When Bi5 Te7 Y6 (Pmm2) is calculated with r2SCAN+rVV10, the shear modulus is 33 GPa and the Young's modulus is 83 GPa.
When CaMgGa3 (Cmcm) is calculated with r²SCAN, the mean Bader basin volume (Ca) is 14.7 Å³, the mean Bader basin volume (Mg) is 8.1 Å³ and the mean Bader basin volume (Ga) is 28.5 Å³.
We ran r²SCAN on Au2 La2 Ni15 (R-3m) and found that its electrons per atom (filled shells, Au 5d) is 9.6 and its band centre from the Fermi level (filled shells, Au 5d) is -5.37 eV.
When Al5 Ba3 Sn1 Sr2 (P-6m2) is calculated with r²SCAN, the plasma frequency is 2.17 eV, the rms Fermi velocity is 4.32 ×10⁵ m/s, the resistivity times mean free path is 48.1 ×10⁻¹⁶ Ω m², the lowest plasma frequency is 1.90 eV, the highest plasma frequency is 2.29 eV and the resistivity times mean free path along best axis is 42.1 ×10⁻¹⁶ Ω m².
When Sr2ScAg3Sb4 (P-4m2) is calculated with r2SCAN+rVV10, the states at the Fermi level is 0.41 per eV per atom.
We ran r²SCAN on Al1 Ge2 Ni8 (C2/m) and found that its quadrupole coupling size (Ge) is 31.1 MHz and its highest NQR line (Ge) is 4.96 MHz.
When Rh3 Sn4 (C2/m) is calculated with r²SCAN, the elastic constant (C11) is 171 GPa, the elastic constant (C12) is 102 GPa, the elastic constant (C13) is 95.5 GPa, the elastic constant (C22) is 173 GPa, the elastic constant (C23) is 95.7 GPa and the elastic constant (C33) is 200 GPa.
When ordered CsI0.5Br3.5 (I4/mmm) is calculated with r2SCAN+rVV10, the field gradient Vzz (Cs) is 0.32 ×10²¹ V/m², the field gradient's asymmetry (Cs) is 0.00, the quadrupole coupling size (Cs) is 0.026 MHz, the highest NQR line (Cs) is 0.006 MHz, the field gradient Vzz (I) is -137 ×10²¹ V/m² and the field gradient's asymmetry (I) is 0.00.